DFT results

Na₁₀EuSn₁₂ (No. 217)
functional: DFT (r2SCAN)
mean Bader basin volume (Na): 11.8 Å³
mean Bader basin volume (Eu): 21.6 Å³
mean Bader basin volume (Sn): 47.5 Å³

HoIrSn (No. 189)
functional: DFT (r2SCAN)
mean Bader basin volume (Ho): 15.5 Å³
mean Bader basin volume (Ir): 25.8 Å³
mean Bader basin volume (Sn): 20.9 Å³

Sr₃Ga₂Al₃ (No. 194)
functional: DFT (r2SCAN)
mean Bader basin volume (Sr): 21.2 Å³
mean Bader basin volume (Ga): 36.5 Å³
mean Bader basin volume (Al): 22.2 Å³

Ba₂Cu₂ThS₅ (No. 12)
functional: DFT (r2SCAN)
mean Bader basin volume (Ba): 26.2 Å³
mean Bader basin volume (Cu): 13.8 Å³
mean Bader basin volume (Th): 20.4 Å³
mean Bader basin volume (S): 28.0 Å³

W₃As₄ (No. 12)
functional: DFT (r2SCAN)
mean Bader basin volume (W): 15.3 Å³
mean Bader basin volume (As): 19.2 Å³

Ca₂ZnGa₇ (No. 115)
functional: DFT (r2SCAN)
mean Bader basin volume (Ca): 14.7 Å³
mean Bader basin volume (Zn): 18.0 Å³
mean Bader basin volume (Ga): 21.0 Å³

PtIr2Te6 (C2/m)
functional: r2SCAN+rVV10
mean Bader basin volume (Pt): 21.2 Å³
mean Bader basin volume (Ir): 20.7 Å³
mean Bader basin volume (Te): 26.4 Å³

LaCuO₂ (No. 194)
functional: DFT (r2SCAN)
mean Bader basin volume (La): 19.6 Å³
mean Bader basin volume (Cu): 22.4 Å³
mean Bader basin volume (O): 15.2 Å³

Li₃Pt₂Si (No. 141)
functional: DFT (r2SCAN)
mean Bader basin volume (Li): 3.1 Å³
mean Bader basin volume (Pt): 27.4 Å³
mean Bader basin volume (Si): 13.8 Å³

Rb₂CuCl₂F₄ (No. 139)
functional: DFT (r2SCAN)
mean Bader basin volume (Rb): 25.1 Å³
mean Bader basin volume (Cu): 8.9 Å³
mean Bader basin volume (Cl): 23.7 Å³
mean Bader basin volume (F): 15.1 Å³

C11H16Cl3N5Pd (P-1)
functional: r2SCAN+rVV10
mean Bader basin volume (Pd): 18.4 Å³
mean Bader basin volume (C): 8.8 Å³
mean Bader basin volume (N): 13.5 Å³
mean Bader basin volume (H): 5.3 Å³
mean Bader basin volume (Cl): 29.3 Å³

SmZn₂Al₂ (No. 139)
functional: DFT (r2SCAN)
mean Bader basin volume (Sm): 19.8 Å³
mean Bader basin volume (Zn): 22.7 Å³
mean Bader basin volume (Al): 13.8 Å³